Computed values

formula; space group; method; ΔHf [eV atom⁻¹]
Cu2SiO4; P42/nnm; r2SCAN+U+rVV10; -1.69
orthorhombic Au3 Mg5; Cmmm; r2SCAN; -0.51